Crystal, Symmetry, Case, Theory, Remark, Surface energy [J/m2]
(110)-oriented L21 YAu₂In surface, -, 7.3 Å film, HSE06, doubtful: it includes the strain energy of another functional's geometry, 1.00
(211)-oriented Ba₄Pb₂Ti₄SnNb₄O₂₄ surface, "P4̄2m, no. 111", -, r²SCAN, perhaps lowered by a distortion, 1.02
(100)-oriented BaZnSbF surface, "P4/nmm, no. 129", "BaZnSbF-terminated, with BaZnSbF beneath", r²SCAN, -, 0.54
(112̄6)-oriented Ti₃W₁₃ surface, "R3̄m, no. 166", -, r²SCAN, -, 3.60
(001)-oriented LiPrSb surface, "P4/nmm, no. 129", -, r²SCAN, -, 0.74
(112)-oriented KMnS₂ surface, "I4̄2d, no. 122", -, r²SCAN, may be polar, 0.46
Mn2Ru4N, P-3m1, (01-12) surface, r²SCAN, -, 2.46
(010)-oriented GaAl₂PSb₂ surface, "Cm, no. 8", 4.2 Å film, PET-OMAD-S+D3(BJ) (machine-learned potential), -, 0.81
(101̄)-oriented MgGeV₂O₈ surface, "C2/m, no. 12", -, r²SCAN, -, 0.65
(11̄0)-oriented Ca₄RhIn surface, "P1̄, no. 2", -, r²SCAN, -, 0.55
(101)-oriented ZrTa₂Al₄ surface, "I4/mmm, no. 139", 4.2 Å film, r2SCAN+SOC, -, 1.99
(001)-oriented CsTi₆C₄O₄ surface, "P2₁/m, no. 11", -, r²SCAN, -, 0.33
(105)-oriented Ti₂Co surface, "I4/mmm, no. 139", -, r²SCAN, -, 2.23
(102)-oriented AgGaTeSe surface, "I2₁2₁2₁, no. 24", -, r²SCAN, -, 0.32
TiMo2C2, C2/c, (10-1) surface, r2SCAN+rVV10, -, 2.44
(112̄)-oriented Sr₂IrTaO₆ surface, "P2₁/c, no. 14", -, r²SCAN, -, 1.75
(010)-oriented triclinic Ag₂Mo₂O₇ surface, -, "terminated by 2 O, with O beneath", r²SCAN, -, 0.39
Mn2Fe, C2/c, "(110) surface, ending in Mn over Mn and Fe", r²SCAN, -, 2.10
(101̄)-oriented C₂₆H₂₀N₄O₁₈Tb₂ surface, "P1̄, no. 2", "terminated by H (out of CH), with 2 H (out of CH₂O), O, a half-occupied layer of C₂H₂O₂, CO (out of CH₂O), C (out of CH) and C₂H beneath", r2SCAN+rVV10, -, 0.30
(100)-oriented Mg₃Pt₇ surface, "C2/m, no. 12", 20.8 Å film, r2SCAN+D3(BJ), -, 2.00
Pd2Te, Pnma, (011) surface, r²SCAN, -, 0.46
(010)-oriented C₄H₃KN₂O₄ surface, "C2/c, no. 15", "O-terminated, with C beneath", r2SCAN+rVV10, -, 0.31
(211)-oriented bcc Ba surface, -, "terminated by a half-occupied layer of Ba, with Ba beneath", r²SCAN, -, 0.39
(0001)-oriented YbCu₂Al surface, "P6₃/mmc, no. 194", -, r²SCAN, -, 1.06
(112)-oriented Rb₂HgZn₂GeTe₆ surface, "C2/c, no. 15", -, r2SCAN+rVV10, -, 0.32
(100)-oriented AgCu₂O₄ surface, "C2/m, no. 12", -, r²SCAN, -, 0.22
(0001)-oriented La₇BiTi₈Sb₈O₄₈ surface, "P312, no. 149", -, r²SCAN, -, 1.27
(211)-oriented cubic Laves phase LaMg₂ surface, -, -, r²SCAN, -, 0.90
(101̄0)-oriented ordered Mg₀.₁₂₅Hg₀.₈₇₅O surface, "P3m1, no. 156", -, r²SCAN, -, 0.33
(201̄)-oriented CoRh₂Se₄ surface, "C2/m, no. 12", "Se-terminated, with Rh, Se and Co beneath", r²SCAN, -, 0.50
(0001)-oriented InSnS₃ surface, "P3̄1m, no. 162", -, r2SCAN+rVV10, -, 0.12
Au3Ag2In2, C2/m, "(001) surface, 13.2 Å film", PBEsol, -, 0.88